Calculated properties

BiBrCa<sub>3</sub>Cl<sub>2</sub> [P4/mmm]
functional: GGA-PBEsol
volume of the conventional unit cell: 215.0 Å³
number of formula units Z: 1
volume per atom: 30.71 Å³

La3Y3Zn3AlGa2 [Imm2]
functional: vdW-DF
volume of the conventional unit cell: 627.7 Å³
number of atoms in the cell: 24

orthorhombic perovskite sodium magnesium hydride
functional: r²SCAN
volume of the conventional unit cell: 219.4 Å³
number of formula units Z: 4

sodium bismuth disulfide (NaBiS<sub>2</sub>) [R-3m]
functional: PET-MAD-S 1.6 (machine-learned potential)
volume of the conventional unit cell (hexagonal axes, 12 atoms): 287.8 Å³

WMo3N4 [Fmm2]
functional: GGA-PBEsol
volume of the conventional unit cell: 319.0 Å³
number of formula units Z: 4

CTiZr [R-3m]
functional: HISS
volume of the conventional unit cell (hexagonal axes): 269.1 Å³
number of atoms in the cell: 18

AlMg [P2/m]
functional: MACE-MPA-0 (machine-learned potential)
volume of the conventional unit cell: 117.7 Å³
number of formula units Z: 3

GaPdRhZn [Cmm2]
functional: GGA-PBEsol
volume of the conventional unit cell (Z = 2): 108.6 Å³
volume per atom: 13.58 Å³

TiNb3O4 [P-3m1]
functional: r²SCAN
volume of the conventional unit cell (8 atoms): 86.32 Å³

CuBe2AlTe4 [I-42m]
functional: HSE06+D3
volume of the conventional unit cell: 379.5 Å³
number of formula units Z: 2
volume per atom: 23.72 Å³

Ag<sub>2</sub>BaGeSSe<sub>3</sub> [P1]
functional: PET-OMat-S (machine-learned potential)
volume of the conventional unit cell: 217.7 Å³
number of formula units Z: 1

La<sub>2</sub>O<sub>4</sub>Pt [I4/mmm]
functional: MACE-MPA-0 (machine-learned potential)
volume of the conventional unit cell: 213.8 Å³
number of formula units Z: 2

Ge<sub>2</sub>Rh<sub>2</sub>Sr [I4/mmm]
functional: r²SCAN+rVV10
volume of the conventional unit cell: 189.2 Å³
number of formula units Z: 2
volume per atom: 18.92 Å³

monoclinic indium digermanate
functional: r²SCAN+rVV10
volume of the conventional unit cell (22 atoms): 282.9 Å³

Ag<sub>2</sub>CuPSe<sub>4</sub> [I-4]
functional: r²SCAN+D3(BJ)
volume of the conventional unit cell (16 atoms): 365.6 Å³

PtNiGeSi [Pmn21]
functional: GGA-PBEsol
volume of the conventional unit cell: 113.2 Å³
number of formula units Z: 2

strontium magnesium molybdenum oxide (Sr<sub>2</sub>MgMoO<sub>6</sub>) [C2/m]
functional: GGA-PBE
volume of the conventional unit cell (20 atoms): 252.8 Å³

C3H6O [P21/c]
functional: rVV10
volume of the conventional unit cell (Z = 4): 325.8 Å³

CuP<sub>3</sub>Si<sub>4</sub> [Amm2]
functional: r²SCAN
volume of the conventional unit cell: 294.6 Å³
number of atoms in the cell: 16

CaSb<sub>2</sub>Sn<sub>2</sub>Te [P4/nmm]
functional: r²SCAN
volume of the conventional unit cell (Z = 4): 725.0 Å³
volume per atom: 30.21 Å³

HfO<sub>3</sub>Zr<sub>2</sub> [P-62c]
functional: MACE-MPA-0 (machine-learned potential)
volume of the conventional unit cell (12 atoms): 153.5 Å³

Bi<sub>2</sub>SeTe<sub>2</sub> [Cm]
functional: rVV10
volume of the conventional unit cell (20 atoms): 684.5 Å³

N<sub>2</sub>SnY [R-3m]
functional: HSE
volume of the conventional unit cell (hexagonal axes, 12 atoms): 172.7 Å³

Ti6Fe7 [R-3m]
functional: GGA-PBEsol
volume of the conventional unit cell (hexagonal axes, 39 atoms): 494.4 Å³